{"formula": "Y2BiInS6", "sg": "Ibca", "xc": "DFT-r2SCAN", "volume [Å³ per atom]": 25.6}